Simulation summary

Sc5Al3N8 (P4mm)
functional: r2SCAN
unit-cell volume (16 atoms): 165.7 Å³
volume per atom: 10.36 Å³

ZrTaAsS (P3m1)
functional: PBE
unit cell volume: 70.84 Å³
number of atoms in the cell: 4

SrZn4Sb4 (I4/m)
functional: PBEsol
unit-cell volume (18 atoms): 410.7 Å³

Mn2Ni4Zn3 (P-3m1)
functional: r2SCAN
unit-cell volume: 108.4 Å³
number of atoms in the cell: 9

Sr2CrTaO6 (Fm-3m)
functional: r2SCAN
unit cell volume (40 atoms): 490.4 Å³
volume per atom: 12.26 Å³

RbKPd (Fmmm)
functional: r2SCAN
volume of the conventional unit cell (24 atoms): 872.9 Å³
volume per atom: 36.37 Å³

SnSiGe2 (P3m1)
functional: PET-OMat-S (machine-learned potential)
cell volume: 103.5 Å³
number of formula units Z: 1

MgCu2-type ScAl2
functional: optB88-vdW
cell volume (Z = 8): 433.4 Å³

KCrS2 (R-3m)
functional: PBEsol
unit cell volume (hexagonal axes, Z = 3): 235.1 Å³
volume per atom: 19.59 Å³

L21 Co2MnSn
functional: r2SCAN
conventional cell volume: 210.7 Å³
number of formula units Z: 4

Ge2As2Te (Cmc21)
functional: r2SCAN+rVV10
unit cell volume: 520.4 Å³
number of atoms in the cell: 20

Bi4As2Se3S (Cm)
functional: r2SCAN
conventional cell volume (20 atoms): 565.3 Å³